Al2Tl2Li4Se3S5 (#1) by DFT-r2SCAN (remark: doubtful: it includes the strain energy of another functional's geometry) -> energy of mixing from Li2TlAlSe4 and Li2TlAlS4 in the I-4 structure 3.520 meV/atom